DFT results

Compound, Symmetry, Functional, Remark, Result
TiTa2NbC4 (titanium tantalum niobium carbide), "Cmmm, #65", DFT (r2SCAN), -, cell volume 175.1 Å³; number of atoms in the cell 16
MgInAlTe4 (magnesium indium aluminum telluride), "I-4, #82", DFT-PBEsol, -, cell volume 458.4 Å³; number of formula units Z 2
LaYCu2Si2, P-3m1, PET-OMat-S (machine-learned potential), -, cell volume 119.4 Å³; number of formula units Z 1
LiCuAl2Se4 (lithium copper aluminum selenide), "Pc, #7", r²SCAN+rVV10, -, cell volume (Z = 2) 353.1 Å³; volume per atom 22.07 Å³
Pt4TiSi3 (platinum titanium silicide), "Cmm2, #35", PET-OMat-S (machine-learned potential), "doubtful: the cells may differ in a second way, such as a distortion that only some of them made, so their differences needn't come from the stated change", cell volume (Z = 2) 244.8 Å³; volume per atom 15.30 Å³
CsLaNi4P4 (cesium lanthanum nickel phosphide), "P4/nmm, #129", DFT (r2SCAN), -, cell volume 371.6 Å³; number of atoms in the cell 20
Si, -, "PBEsol, at 300 K with vibrations, on the crystal relaxed again in that", -, cell volume (8 atoms) 161.3 Å³
Sn2SiGeO8, "P1, #1", DFT (r2SCAN), -, cell volume 199.8 Å³; number of formula units Z 1